DFT-r2SCAN gives GaAl4P5 (Imm2) (at 600 K) a frequency below which heat is carried (50%) of 74 cm-1 and a frequency below which heat is carried (90%) of 187 cm-1.

DFT-r2SCAN gives half-Heusler RhZrSb (remark: signs depend on the cell's orientation) an electrons' part of the Pockels coefficient (r41) of 0.57 pm/V.

DFT-r2SCAN gives Ga3ZnBa2 (Cm, No. 8) an elastic constant (C46) of -3.0 GPa.

r2SCAN+rVV10 gives CdTlBr3 (Pnma, No. 62) a rms displacement along one axis at 0 K (Tl) of 0.049 Å, a rms displacement along one axis at 0 K (Cd) of 0.047 Å and a rms displacement along one axis at 0 K (Br) of 0.052 Å.

r2SCAN + SOC gives Sb2S3 (diantimony trisulfide) (P21/c, No. 14) a undoped conductivity over relaxation time (900 K) of 0.00015 ×10¹⁸ per Ω m s.

DFT-HSE06 gives Cu2Sr2TeO6Br2 (P21/c, No. 14) a calculated band gap of 3.8 eV.

HSE06 + SOC gives hole transport in Sn2CaS3 (I4/mmm, No. 139) a Seebeck coefficient at 900 K (doping 1e+18 per cm³) of 122 μV/K, a Seebeck coefficient at 900 K (doping 1e+19 per cm³) of 282 μV/K and a Seebeck coefficient at 900 K (doping 1e+20 per cm³) of 164 μV/K.

PET-OMAD-S (machine-learned potential) gives ScLa2Si2 (Immm, No. 71) a lowest optical phonon at the zone centre (negative if imaginary) of 86.81 cm⁻¹.

DFT-r2SCAN predicts that CoGe2 (Fm-3m) has a colour CIELAB (L*) of 76, a colour CIELAB (a*) of -9, a colour CIELAB (b*) of 1 and a colour CIELAB (C*) of 9.

DD-RSH-CAM gives the V_O defect in NbO2 (niobium(IV) oxide) (P21/c, No. 14) (site 4e at 0.12 0.73 0.4) (remark: further charges may be stable) a transition level above valence band (+1/0) of 0.63 eV and a transition level below conduction band (+1/0) of 0.50 eV.

DFT-r2SCAN predicts that Sr2IrCuC (P4/mmm) has a states at the Fermi level per eV per atom of its element (Sr 4d) of 0.41, a states at the Fermi level per eV per atom of its element (Ir 5d) of 0.29, a states at the Fermi level per eV per atom of its element (Cu 3d) of 0.032 and a states at the Fermi level per eV per atom of its element (C 2p) of 0.24.

DFT-HSE06 predicts that Mo8Zr7GaO32 (C2, No. 5) has a formation energy of -2.5 eV/atom.